{"compound": "Rb6ZrF12 (rubidium zirconium fluoride)", "space_group": "R-3", "method": "r2SCAN", "electronic density of states at the Fermi level N(E_F) [per eV per atom]": 0.76}